Within r2SCAN+U, Sr2CoNbO6 [Fm-3m] is found to have an electron mass in the lightest direction of 0.62 mₑ, an electron mass in the heaviest direction of 0.62 mₑ, an electrons' distance to the next band at their edge of 0.00 eV, an electrons' least distance to the next band, among the states near their edge of 0.00 eV, a distance from the electrons' edge to the other spin's of 0.00 eV and a hole mass in the lightest direction of 3.97 mₑ.